{"formula": "Gd2NiAs2", "sg": "P63/mmc", "xc": "DFT (PBEsol)", "volume of the unit cell [Å³]": 204.9, "number of atoms in the cell": 10, "volume per atom [Å³]": 20.49}
{"formula": "In2NAs", "sg": "Pmc21, no. 26", "xc": "CHGNet 0.3.0 (machine-learned potential)", "unit cell volume (8 atoms) [Å³]": 177.2, "volume per atom [Å³]": 22.14}
{"formula": "Y2CuAu", "sg": "Fm-3m, no. 225", "xc": "r2SCAN meta-GGA", "cell volume (16 atoms) [Å³]": 352.5, "volume per atom [Å³]": 22.03}
{"formula": "Hg3Se2Te", "sg": "Cc", "xc": "r2SCAN meta-GGA", "unit-cell volume (Z = 4) [Å³]": 754.5}
{"formula": "Li2CdGeS4", "sg": "Pmn21", "xc": "HSE06 hybrid DFT", "volume of the unit cell (Z = 2) [Å³]": 341.9}
{"formula": "CaBe2P2", "sg": "P-3m1, no. 164", "xc": "optB88-vdW", "cell volume [Å³]": 79.85, "number of atoms in the cell": 5, "volume per atom [Å³]": 15.97}
{"formula": "CaPtSi", "sg": "P4/nmm, no. 129", "xc": "HSE06 hybrid DFT", "cell volume [Å³]": 123.1, "number of formula units Z": 2}
{"formula": "wurtz-stannite MgCu2SiS4", "xc": "MACE-MPA-0+D3(BJ) (machine-learned potential)", "unit-cell volume (16 atoms) [Å³]": 293.7}
{"formula": "Hf2MoAl", "sg": "P4/mmm, no. 123", "xc": "r2SCAN meta-GGA", "volume of the unit cell (4 atoms) [Å³]": 73.56}
{"formula": "Co3Ni", "sg": "Pnma", "xc": "r2SCAN meta-GGA", "unit cell volume [Å³]": 170.2, "number of formula units Z": 4}
{"formula": "Ir4Sb4Se3S", "sg": "R3, no. 146", "xc": "PET-OMAD-S (machine-learned potential)", "unit cell volume (hexagonal axes) [Å³]": 696.5, "number of formula units Z": 3}
{"formula": "zinc-blende CuCl", "sg": "F-43m", "xc": "PBE+D4", "cell volume (Z = 4) [Å³]": 155.1}
{"formula": "Ir2Ni", "sg": "Immm, no. 71", "xc": "r²SCAN+SOC", "conventional cell volume (6 atoms) [Å³]": 78.31}
{"formula": "C15 LuIr2", "xc": "rMS-RPBEl", "unit cell volume (24 atoms) [Å³]": 412.7}
{"formula": "HfMnIrSn", "sg": "F-43m, no. 216", "xc": "SCAN", "unit cell volume (16 atoms) [Å³]": 252.8}
{"formula": "Th2Co15Al2", "sg": "R-3m, no. 166", "xc": "r2SCAN meta-GGA", "cell volume (hexagonal axes, 57 atoms) [Å³]": 753.5}